Calculated properties

C7H6N2S (space group P21/m, no. 11) by r2SCAN+rVV10 -> vibrational contribution to the free energy at 50 K 207 meV per atom, vibrational contribution to the free energy at 100 K 206 meV per atom, vibrational contribution to the free energy at 200 K 201 meV per atom, vibrational contribution to the free energy at 298 K 192 meV per atom, vibrational contribution to the free energy at 600 K 148 meV per atom, vibrational contribution to the free energy at 1000 K 52 meV per atom
Y3BaF11 (space group P-1, no. 2) by r2SCAN + SOC -> spin splitting of the valence band 0.00 meV, spin-splitting coefficient α_VB 0.00 eV Å, spin splitting of the conduction band 0.00 meV, k-linear conduction-band spin-splitting coefficient 0.00 eV Å
Mg2LuNbO6 (space group R3) by r2SCAN meta-GGA -> formation energy -3.2 eV atom⁻¹
Y3Si2O8Cl (space group Pnma, no. 62) by r2SCAN shifted to the HSE06 gap -> long-wavelength index of refraction 1.79, electronic dielectric constant 3.19, refractive index n (λ = 589 nm) 1.81, optical birefringence (λ → ∞) 0.008, birefringence (λ = 589 nm) 0.008, Abbe number (ν_d) 59
Ge2MoTe4 (space group C2/m, no. 12) by PBEsol+DMFT -> largest persistent d-electron local moment in the paramagnet 0.327 Bohr magnetons, max. instantaneous d moment 1.849 Bohr magnetons, quasiparticle mass renormalisation 1.195
WNbBa2N5 (space group Cmc21, no. 36) by r2SCAN meta-GGA -> electron occupation of the 5p subshell per barium atom 5.9, occupied Ba 5p band center relative to the valence band maximum -11.61 eV, electron occupation of the 4d subshell per niobium atom 3.2, occupied Nb 4d band center relative to the valence band maximum -2.67 eV, electron occupation of the 5d subshell per tungsten atom 3.6, occupied W 5d band center relative to the valence band maximum -3.88 eV
Pb2Ge3 (space group C2/m, no. 12) by DFT (PBEsol) -> formation energy 0.2 eV atom⁻¹
TiCd2 (space group P-3m1) by DFT (PBEsol) -> bulk modulus K 85 GPa